GAM gives Rh3Ir (space group Pm-3m) (-3% uniaxial strain along [001]) a lowest optical phonon at the zone centre (negative if imaginary) of 162.9 cm⁻¹.
DFT (LDA) gives PbGe₃ (space group R3m) a lowest optical phonon at the zone centre (negative if imaginary) of 30.55 cm⁻¹.
DFT (r2SCAN) predicts that CrMn₂Ni (space group P4/mmm) (remark: doubtful) has a lowest optical phonon at the zone centre (negative if imaginary) of 177.2 cm⁻¹.
DFT (r2SCAN) gives stannite-type Cu₂HgSnTe₄ (applied [110]–[001] shear of +0.75%) a lowest optical phonon at the zone centre (negative if imaginary) of 36.26 cm⁻¹.
DFT (PBEsol) predicts that YMoN3 (space group Ama2) has a lowest optical phonon at the zone centre (negative if imaginary) of 74.52 cm⁻¹.
PET-OMat-S (machine-learned potential) predicts that In₃Al₃P₄As₂ (space group P3m1) has a lowest optical phonon at the zone centre (negative if imaginary) of 34.77 cm⁻¹.
MACE-MPA-0 (machine-learned potential) predicts that Co₂Ni₂GeSi (space group P4mm) (in the Pd₂Ni₂GeSi lattice) has a lowest optical phonon at the zone centre (negative if imaginary) of 77.61 cm⁻¹.
DFT (r2SCAN) predicts that Li₂GaBS₄ (space group I4̄) (in the Li₂ScBS₄ lattice) has a lowest optical phonon at the zone centre (negative if imaginary) of 137.0 cm⁻¹, a mean electronic relative permittivity of 4.764, a long-wavelength refractive index (mean over directions) of 2.183 and a birefringence (extraordinary less ordinary index) of 0.115.
DFT (r2SCAN) gives Mg₂NiZn (space group Fm3̄m) a lowest optical phonon at the zone centre (negative if imaginary) of 103.5 cm⁻¹.
DFT (LDA) gives 2H-WTe₂ (uniaxial [0001] strain of +1.6%, laterally clamped) a lowest optical phonon at the zone centre (negative if imaginary) of 22.83 cm⁻¹.
PET-OMAD-S+D3(BJ) (machine-learned potential) gives LiBa4CuC2O10 (space group I-42m) a lowest optical phonon at the zone centre (negative if imaginary) of 70.57 cm⁻¹.
DFT (r2SCAN) predicts that BiSbGeO₅ (space group Cm) (uniaxial strain ∥ [001]: +0.8%) has a lowest optical phonon at the zone centre (negative if imaginary) of 19.72 cm⁻¹, a mean electronic relative permittivity of 4.699 and a long-wavelength refractive index (mean over directions) of 2.168.